TaRh2Al (P4/mmm) by PBEsol+DMFT → electronic heat capacity coefficient γ 4.828 mJ/(mol K²)
Ba7Ti2Nb4O21 (R-3m, no. 166) by r2SCAN → isochoric heat capacity (50 K) 136 J/(mol K), isochoric heat capacity (100 K) 330 J/(mol K), isochoric heat capacity (200 K) 568 J/(mol K), isochoric heat capacity (298 K) 683 J/(mol K), isochoric heat capacity (600 K) 796 J/(mol K), isochoric heat capacity (1000 K) 830 J/(mol K)
Heusler TiCo2Sn (Fm-3m, no. 225) by PBEsol+DMFT → electronic heat capacity coefficient γ 26.432 mJ/(mol K²)
B4P2AsSb (P-4m2, no. 115) by PBEsol → lowest optical phonon at the zone centre (negative if imaginary) 124.8 cm⁻¹, mean linear thermal expansion coefficient at 300 K 3.703 10⁻⁶/K, thermal expansion coefficient across the c axis at 300 K 3.580 10⁻⁶/K, thermal expansion coefficient along the c axis at 300 K 3.947 10⁻⁶/K, mean Grüneisen parameter at 300 K 0.782, heat capacity at constant pressure at 300 K 132.48 J/(mol K)
AuPd2AgSn2 (P3m1, no. 156) by PBEsol+DMFT → electronic heat capacity coefficient γ 4.476 mJ/(mol K²)
La3RuC4 (C2/m, no. 12) by r2SCAN → energy above hull 34 meV/atom, cohesive energy 6.40 eV/atom, states at Fermi level 0.43 per eV per atom, unenhanced Sommerfeld coefficient 8.16 mJ/(mol K²), density 6.61 g/cm³
Ti4Mo3 (Cm, no. 8), under 15 GPa pressure by PBEsol+DMFT → electronic heat capacity coefficient γ 22.736 mJ/(mol K²)
NiCo (Pmma), at 9 GPa by PBEsol+DMFT → electronic heat capacity coefficient γ 40.78 mJ/(mol K²)
CoNi2 (C2/m, no. 12) by r2SCAN → energy above hull 15 meV/atom, cohesive energy 4.68 eV/atom, states at Fermi level 0.82 per eV per atom, unenhanced Sommerfeld coefficient 5.82 mJ/(mol K²), density 9.24 g/cm³
NaClO3 (P213) by r2SCAN → vibrational entropy (50 K) 12.0 J/(mol K), vibrational entropy (100 K) 40.0 J/(mol K), vibrational entropy (200 K) 85.5 J/(mol K), vibrational entropy (298 K) 119.5 J/(mol K), vibrational entropy (600 K) 191.0 J/(mol K), vibrational entropy (1000 K) 250.5 J/(mol K); vs experiment: standard entropy = 123.4 J/(mol K) (298 K)
Ba3B2S6 (C2/c) by r²SCAN+rVV10 → isochoric heat capacity (50 K) 80 J/(mol K), isochoric heat capacity (100 K) 148 J/(mol K), isochoric heat capacity (200 K) 205 J/(mol K), isochoric heat capacity (298 K) 231 J/(mol K), isochoric heat capacity (600 K) 260 J/(mol K), isochoric heat capacity (1000 K) 268 J/(mol K)
BaPtSi (P213) by r2SCAN → energy above hull 0.0 meV/atom, cohesive energy 5.21 eV/atom, states at Fermi level 0.21 per eV per atom, unenhanced Sommerfeld coefficient 1.44 mJ/(mol K²), density 8.04 g/cm³, formation energy with spin-orbit coupling -1.061 eV/atom
ZrSeS (P21/m, no. 11) by r²SCAN+rVV10 → vibrational entropy (50 K) 9.9 J/(mol K), vibrational entropy (100 K) 31.5 J/(mol K), vibrational entropy (200 K) 69.3 J/(mol K), vibrational entropy (298 K) 96.0 J/(mol K), vibrational entropy (600 K) 146.1 J/(mol K), vibrational entropy (1000 K) 183.9 J/(mol K)
HfSnS2 (R-3m, no. 166) by r2SCAN → energy above hull 144 meV/atom, cohesive energy 5.09 eV/atom, states at Fermi level 0.46 per eV per atom, unenhanced Sommerfeld coefficient 4.32 mJ/(mol K²), density 6.32 g/cm³, formation energy with spin-orbit coupling -1.205 eV/atom
Hg2Zn2OF6 (Fd-3m, no. 227) by r2SCAN → vibrational entropy (50 K) 35 J/(mol K), vibrational entropy (100 K) 102 J/(mol K), vibrational entropy (200 K) 224 J/(mol K), vibrational entropy (298 K) 316 J/(mol K), vibrational entropy (600 K) 495 J/(mol K), vibrational entropy (1000 K) 632 J/(mol K)
a-As20Sb35Se30Sn15 by r²SCAN+rVV10 (remark: a learned potential made the glass) → vibrational entropy at 300 K 5.41 k_B per atom, zero-point energy 21.3 meV/atom
MnInCrSe3 (Cmcm) by r2SCAN → energy above hull 105 meV/atom, cohesive energy 3.47 eV/atom, states at Fermi level 0.18 per eV per atom, unenhanced Sommerfeld coefficient 2.46 mJ/(mol K²), density 5.81 g/cm³
Pt3Bi5Te (P2/m, no. 10) by r²SCAN+rVV10 → energy above hull 5 meV/atom, cohesive energy 4.03 eV/atom, states at Fermi level 0.39 per eV per atom, unenhanced Sommerfeld coefficient 8.28 mJ/(mol K²), density 12.34 g/cm³, formation energy with spin-orbit coupling -0.232 eV/atom
Ca2TaWO6 (R3) by r²SCAN+U → vibrational entropy (50 K) 14 J/(mol K), vibrational entropy (100 K) 56 J/(mol K), vibrational entropy (200 K) 144 J/(mol K), vibrational entropy (298 K) 216 J/(mol K), vibrational entropy (600 K) 369 J/(mol K), vibrational entropy (1000 K) 491 J/(mol K)
ScZrCu2 (P4/mmm, no. 123) by r2SCAN → energy above hull 36 meV/atom, cohesive energy 4.56 eV/atom, states at Fermi level 0.67 per eV per atom, unenhanced Sommerfeld coefficient 6.32 mJ/(mol K²), density 6.38 g/cm³
Mg3Pd3Sn (Cmmm, no. 65) by r2SCAN → energy above hull 49 meV/atom, cohesive energy 3.55 eV/atom, states at Fermi level 0.36 per eV per atom, unenhanced Sommerfeld coefficient 5.88 mJ/(mol K²), density 6.68 g/cm³, formation energy with spin-orbit coupling -0.593 eV/atom
V2PtN (P63/mmc, no. 194) by r²SCAN+DMFT at 600 K with a fixed double counting → magnetic ions' share of the states at the poorer edge of the gap by DMFT, taken as 0 if there is no gap or a wide band sets it 0.00 %, electronic heat capacity coefficient by DMFT 7.48 mJ/(mol K²)
Tl2PdAs4Se6S2 (P-1) by r²SCAN+rVV10, harmonic → ratio of the lowest phonon gap's upper edge to its lower (1 if there is no gap) by r2SCAN 1.1, zero-point energy by r2SCAN 26.3 meV per atom, vibrational entropy at 298 K by r2SCAN 634 J/(mol K)
BiScO3 (R3c) by PET-OMAD-S (machine-learned potential) → mean linear thermal expansion coefficient at 300 K 3.965 10⁻⁶/K, mean Grüneisen parameter at 300 K 0.460, heat capacity at constant pressure at 300 K 103.90 J/(mol K), entropy at 298.15 K 120.05 J/(mol K)